Computed values

AlB2-type YSi2(11-20) on top of tetragonal AgInS2(101) was studied in r²SCAN+rVV10 with HSE06 band edges (remark: this method failed a lab check: a barrier's change between two metals on one substrate), where its n-type Schottky barrier equals 0.00334 eV and its p-type Schottky barrier equals 1.45 eV.